Simulation summary

crystal  symmetry  method  plasma frequency of the Drude term [eV]
tetragonal W5In3O15  #127  r2SCAN, from the optical spectrum  3.73
hexagonal Rh6BaB4  #191  r2SCAN, from the optical spectrum  4.37